First-principles data

At the rev-vdW-DF2 level, W2MoReSe8 in Pm shows a cell volume V (Z = 1) of 257.9 Å³. According to r²SCAN, Sr2ZnMoO6 in I4/m has a cell volume V of 248.1 Å³ and a number of atoms in the cell of 20. According to HSE, A15 Nb3Sn in Pm-3n has a cell volume V of 147.7 Å³ and a number of atoms in the cell of 8. At the r2SCANh+SOC level, Cd3Hg2STe4 in R3m shows a cell volume V (hexagonal axes) of 986.5 Å³, a number of atoms in the cell of 30 and a volume per atom of 32.88 Å³. According to rVV10, B3N2P in P63/mmc has a cell volume V of 139.6 Å³ and a number of formula units Z of 2. At the r²SCAN level, Zr5Co4Ni in C2/m shows a cell volume V (Z = 4) of 655.6 Å³. At the mBEEF level, Pb2Sb2O4IBr in Pm shows a cell volume V (10 atoms) of 252.6 Å³ and a volume per atom of 25.26 Å³. According to PBE0, CaAlSiO4F in C2/c has a cell volume V (Z = 4) of 345.7 Å³ and a volume per atom of 10.80 Å³. According to r²SCAN, Hf3Pd4Al in P4/mmm has a cell volume V (Z = 1) of 136.8 Å³ and a volume per atom of 17.10 Å³. At the r2SCAN+rVV10 level, Sr3As14 in P21/c shows a cell volume V (Z = 2) of 885.4 Å³ and a volume per atom of 26.04 Å³. According to HSE, lithium indium disulfide (LiInS2) in P3m1 has a cell volume V of 81.36 Å³ and a number of formula units Z of 1. At the r²SCAN level, La2Ge3Si in Pmm2 shows a cell volume V of 141.7 Å³, a number of formula units Z of 1 and a volume per atom of 23.62 Å³.